Calculated properties

* LiCd2InTe4 (I-42m, tetragonal): HSE06, with r2SCAN's spin-orbit correction calculated absorber band gap in the cell 1.68 eV
* CsAgPuTe3 (Cmcm): r2SCAN+rVV10 net magnetic moment μ 0.00 μ_B/atom